DFT results

crystal  space group  theory  result
Nd₃IrO₇  P2₁/c  r²SCAN  net moment without 4f moments 0.00 μB per formula unit
Pr₅Bi₃  P6₃/mcm  r2SCAN+rVV10  net moment without 4f moments 0.00 μB per formula unit
Tm₅Co₄Si₁₄  P2₁/c  r²SCAN  net moment without 4f moments 1.31 μB per formula unit; magnetisation without 4f moments 0.042 T; spin polarisation at Fermi level percent without 4f moments 21